DFT results

Task: estimate the r2SCAN + SOC result for electrons as charge carriers in CuYBaTe2S in Cmcm (remark: The undoped crystal's own electrons and holes change the coefficient by 10 μV/K or more up to 10¹⁸ per cm³ at 900 K, and the second set's often at heavier doping and lower temperature too. Those values hang on the gap, and on giving electrons and holes the same relaxation time. r2SCAN usually makes a gap too narrow. HSE06 gives these bands a gap of 1.06 eV).
Answer: 900 K Seebeck coefficient when doped to 1e+18 carriers per cubic centimeter -322 μV K⁻¹, 900 K Seebeck coefficient when doped to 1e+19 carriers per cubic centimeter -343 μV K⁻¹ and 900 K Seebeck coefficient when doped to 1e+20 carriers per cubic centimeter -166 μV K⁻¹